Simulation summary

| Formula | Symmetry | System | Method | Remark | Result |
|---|---|---|---|---|---|
| TcHg$_{2}$RbBr$_{8}$ | P$\bar{1}$ | - | r2SCAN+rVV10 shifted to the HSE06 gap | - | calculated absorption onset relative to the band gap 0.08 eV; lowest photon energy with direct absorption coefficient α$_{dir}$ ≥ 10 μm⁻¹ 1.66 eV; ideal PCE at 0.5 μm absorber thickness (direct transitions only) 26.8 % |
| GaSeS | P1 | - | r²SCAN | - | Kurtz–Perry effective second-harmonic generation coefficient d$_{KP}$ 62.1 pm/V; max. d$_{SHG}$ (all polarizations parallel) 137 pm/V; Miller coefficient 0.298 pm/V |
| BeLi$_{2}$B$_{2}$O$_{5}$ | C2/c | - | r²SCAN | - | V$_{zz}$(Li) -0.22 ×10²¹ V/m²; asymmetry parameter of the electric field gradient at Li 0.75; Li quadrupolar coupling constant C$_{Q}$ (absolute value) 0.212 MHz; frequency of the uppermost Li NQR line 0.116 MHz; V$_{zz}$(Be) 0.093 ×10²¹ V/m²; asymmetry parameter of the electric field gradient at Be 0.89 |
| ordered Sr$_{0.5}$Ca$_{0.5}$S | R$\bar{3}$m | - | r2SCAN+rVV10 | - | formation energy -2.48 eV atom⁻¹ |
| GaHgCs$_{2}$I$_{3}$ | Immm | - | r2SCAN+rVV10 | - | ε$_{2}$^inter(3 eV) 1.5; ε$_{2}$^inter(5 eV) 3.2 |
| Rh2O3(II)-type Al$_{2}$O$_{3}$ | - | - | r²SCAN | - | wavenumber of the most intense infrared band 542 cm⁻¹; maximum IR mode intensity 784 km/mol; IR intensity summed over all modes 4193 km/mol; highest longitudinal-optic (LO) polar mode frequency 901 cm⁻¹ |
| Zr$_{2}$Mg$_{3}$Sc$_{2}$ | Cmmm | - | r²SCAN | - | V$_{zz}$(Sc) -0.20 ×10²¹ V/m²; asymmetry parameter of the electric field gradient at Sc 0.07; Sc quadrupolar coupling constant C$_{Q}$ (absolute value) 1.08 MHz; frequency of the uppermost Sc NQR line 0.232 MHz; V$_{zz}$(Zr) 3.86 ×10²¹ V/m²; asymmetry parameter of the electric field gradient at Zr 0.41 |
| Ni$_{7}$SbAs$_{2}$ | I4/mmm | - | r²SCAN | - | N(E$_{F}$) 0.66 per eV per atom |
| LiGaSe$_{2}$O$_{8}$ | C2/m | - | r²SCAN | - | V$_{zz}$(Li) -0.171 ×10²¹ V/m²; asymmetry parameter of the electric field gradient at Li 0.07; Li quadrupolar coupling constant C$_{Q}$ (absolute value) 0.165 MHz; frequency of the uppermost Li NQR line 0.083 MHz; V$_{zz}$(Ga) -3.43 ×10²¹ V/m²; asymmetry parameter of the electric field gradient at Ga 0.35 |
| TlTh$_{2}$H$_{4}$ | I4/mcm | - | r²SCAN | - | shortest H–H distance 1.99 Å; minimum thorium–hydrogen bond distance d$_{min}$ 2.34 Å; minimum thallium–hydrogen bond distance d$_{min}$ 3.13 Å |
| Au5Al3 | P4/mmm | - | r²SCAN | - | avg. Bader vol. (Au) 21.9 Å3; avg. Bader vol. (Al) 7.2 Å3 |
| Fe16SiC4 | C2/m | - | r²SCAN | - | μ_0M_s 2.13 T; spin polarization at E$_{F}$ -24 % |
| A-type Y$_{2}$O$_{3}$ | - | yttrium vacancy | r2SCAN with HSE06 band edges | further charges may be stable | (1+/2+) double donor level above the valence band 0.62 eV; (1+/2+) double donor level below the conduction band 5.13 eV; (1-/1+) transition level above the valence band 1.37 eV; (1-/1+) transition level below the conduction band 4.38 eV; (3-/1-) transition level above the valence band 1.43 eV; (3-/1-) transition level below the conduction band 4.31 eV |
| TiNp$_{3}$Li$_{4}$S$_{8}$ | R$\bar{3}$m | - | r²SCAN | - | μ_0M_s 0.47 T; spin polarization at E$_{F}$ 100 % |
| Au$_{4}$PtPd | Amm2 | - | r²SCAN | - | minimum palladium–gold bond distance d$_{min}$ 2.81 Å; minimum platinum–gold bond distance d$_{min}$ 2.81 Å |
| YMg$_{6}$Sc | P4/mmm | - | PET-MAD-S 1.6 (machine-learned potential) | without LO-TO splitting | top zone-centre optical mode 236 cm⁻¹ |